Task: estimate the DFT-r2SCAN result for Eu2UP3 (Immm) (remark: the magnetic order is undecided).
Answer: magnetic moment per atom 2.5 μB per atom

Task: estimate the HSE06@PBE result for ordered GaP₀.₈Sb₀.₂ (I4̄).
Answer: calculated direct gap Eg,dir 2.237 eV

Q: What does DFT-r2SCAN give for Ba₂CuSbO₆ (P4/mmm)?
A: The largest site-resolved magnetic moment is 0.82 μB, the μ0M is 0.00 T, the Fermi-level spin polarization magnitude is 0.0 % and the energy by which FM order is favored over the best competing order is -66.8 meV per magnetic atom.

Task: estimate the DFT (LDA) result for B2NP (P3m1) (-0.75% biaxial strain in the (0001) plane) (remark: doubtful: so small a gap may close between the k-points).
Answer: calculated band gap 0.1 eV

Q: What does DFT-r2SCAN give for MgPd2H (P6222)?
A: The absolute H-induced volumetric strain relative to the emptied crystal is 8.4 %.

Q: What does DFT-r2SCAN give for CsRbAsP₂ (Fmmm)?
A: The maximum eigenvalue of the hole effective-mass tensor is 1.253 m0, the energy separation between the highest and second-highest valence bands at the VBM k-point is 1.01 eV and the n-type Nv*K* is 2.7.

Q: What does DFT-PBE give for NaOCN (Pnma)?
A: The calculated direct gap Eg^dir is 4.24 eV.

Task: estimate the DD-RSH-CAM with spin-orbit coupling result for SrAgAs (P6₃/mmc).
Answer: calculated band gap 0.3 eV

Q: What does DFT-r2SCAN give for Pb3CdS4 (Pmmm) (-1% biaxial strain in the (001) plane)?
A: The largest Cd–ligand distance in the first coordination shell is 2.915 angstrom and the (001) out-of-plane strain is 0.791 %.

Q: What does DFT-r2SCAN give for CuCl (P3̄m1) (temperature: 600, doping: 21)?
A: The doping-optimised n-type power factor along the most favourable axis at 600 K for a 10 fs scattering time is 7.8 μW/(cm K²), the hole transport effective mass at 600 K and a carrier density of 10²¹ cm⁻³ is 15.33 m0, the Nv*K* (p = 10²¹ cm⁻³, T = 600 K) is 0.6 and the maximum p-type power factor along the best axis at 600 K (τ = 10 fs) is 20.1 μW/(cm K²).

Task: estimate the DFT-r2SCAN result for Rb2VO2(AsO4) (P-1).
Answer: G 9 GPa and E-modulus 24 GPa

Task: estimate the DFT-HSE06 result for Rb₂BaHgSb₂ (Pmc2₁).
Answer: calculated band gap 0.2 eV